DFT results

When K3Ni2P2 (C2/m, #12) is calculated with DFT-PBEsol, the total magnetic moment is 0.00 μB/formula unit.
When MgAl2SbAsSe4 (R-3m, #166) is calculated with vdW-DF3-opt2, the total spin moment is 0.00 μB per formula unit.
When RuPt7 (Fm-3m, #225) is calculated with DFT-r2SCAN, the total magnetic moment is 0.00 μB per formula unit.
We ran DFT-r2SCAN on PbSnS2 (R-3m, #166) and found that its total magnetic moment per formula unit is 0.00 μB.
We ran r2SCAN+rVV10 on MgHgTeSe (R3m, #160) and found that its magnetic moment per formula unit is 0.00 μB.
When Fe2Sb2O7 (C2/m, #12) is calculated with rMS-RPBEl (remark: not the ground state), the net magnetic moment is 8.21 μB per formula unit.
When cubic HfO2 (Fm-3m, #225) is calculated with DFT-HSE06, the total magnetic moment is 0.00 μB per formula unit.
When TiOF (P42/m, #84) is calculated with DFT-r2SCAN (remark: the magnetic order is undecided), the net moment per formula unit is 1.00 μB.